DFT results

trigonal BiHgSe (P-3m1, trigonal) was studied in HSE06 with spin-orbit coupling, where its HSE06 band gap including spin–orbit coupling equals 0.04 eV and its HSE06 topologically non-trivial gap equals 0.00 eV.
Co2Si-type distrontium germanide was studied in HSE06 with spin-orbit coupling, where its HSE06 band gap including spin–orbit coupling equals 0.78 eV and its signed inversion gap at the HSE06 level (positive if normal, negative if inverted) equals 0.86 eV.